{"formula": "NiSe4", "sg": "P21/c", "xc": "HSE06", "largest sphere-integrated Ni moment magnitude [Bohr magnetons]": 0.97, "largest sphere-integrated Se moment magnitude [Bohr magnetons]": 0.15}
{"formula": "3R-molybdenum ditelluride", "sg": "R3m", "case": "under 6 GPa pressure", "xc": "r2SCAN+rVV10", "lattice parameter along the a axis [Å]": 3.474, "cell length c [Å]": 19.97, "ρ [g cm⁻³]": 8.382, "average nearest-neighbor distance [Å]": 2.693, "shortest bond length from Te to its first coordination sphere [Å]": 2.692, "distance from Te to its farthest first-shell neighbor [Å]": 2.696, "experimental value": "MoTe2 (hexagonal, P63/mmc) at ambient pressure: density = 7.7 g/cm³ (298 K)"}
{"formula": "Dy2O3", "sg": "Ia-3", "case": "Zr on Dy's site, site 8a at 0 0 0", "xc": "r2SCAN with HSE06 band edges", "remark": "further charges may be stable; 4f levels left out", "(+/0) defect level above the top of the valence band [eV]": 4.52, "(+/0) defect level below the bottom of the conduction band [eV]": 0.96}
{"formula": "potassium hexaiodotellurate", "sg": "Fm-3m", "xc": "PBEsol", "lowest zone-center optical phonon frequency (negative if imaginary) [1/cm]": -29.49, "ε_∞ (isotropic average)": 6.089, "static refractive index n(0) averaged over directions": 2.468, "birefringence Δn (n_e − n_o)": 0.000}